Calculated properties

We ran r2SCAN with HSE06 band edges on a Fe interstitial in diamond (carbon) and found that its number of singly occupied orbitals in the +2 charge state is 0.00, its number of singly occupied orbitals in the +1 charge state is 1, its number of singly occupied orbitals in the 0 charge state is 2 and its number of singly occupied orbitals in the -1 charge state is 1.
We ran r²SCAN on monoclinic BiScO<sub>4</sub>(010) (P2/c, no. 13) (2 O termination above Sc) and found that its surface energy σ is 1.26 J m-2.
We ran optB88-vdW on trigonal MgZn<sub>2</sub>O<sub>3</sub> (P3m1, no. 156) ((0001) in-plane biaxial strain of +1%) and found that its average volume per atom is 12.4 Å³ per atom.
When pyrochlore Y2Ge2O7 (Fd-3m) is calculated with r2SCAN with independent particles and HSE06's gap, at 589 nm, the double refraction at 589 nm (if that is longer than the direct-gap wavelength) is 0.000 and the n at 589 nm (for ħω < direct E<sub>g</sub>) is 1.98.